Computed values

r2SCAN gives K3EuV2O8 (space group P21/m) a hole mass (along b) of 4.7 m_e. r2SCAN+rVV10 predicts that RhSeCl (space group P3m1) has a hole mass (in the ab plane) of 1.4 m_e and a hole mass (along c) of 2.5 m_e. r2SCAN+rVV10 gives CsAgNpSe3 (space group Cmcm) a hole mass (along a) of 0.83 m_e, a hole mass (along c) of 1.1 m_e and a hole mass (along b) of 25 m_e. r2SCAN+rVV10 predicts that RbInIBr (space group P4/mmm) has a hole mass (in the ab plane) of 0.56 m_e and a hole mass (along c) of 0.19 m_e. r2SCAN gives Zn2GeF6 (space group P-31m) a hole mass (in the ab plane) of 1.3 m_e and a hole mass (along c) of 1.1 m_e. r2SCAN predicts that SrReH9 (space group P63/mmc) has a hole mass (in the ab plane) of 1.2 m_e and a hole mass (along c) of 0.76 m_e. r2SCAN predicts that Gd3GaO6 (space group Cmc21) has a hole mass (along c) of 1.2 m_e, a hole mass (along a) of 4.8 m_e and a hole mass (along b) of 8.2 m_e. r2SCAN+rVV10 gives FrH2I (space group Pmmn) a hole mass (along b) of 1.6 m_e, a hole mass (along a) of 2.1 m_e and a hole mass (along c) of 3.2 m_e.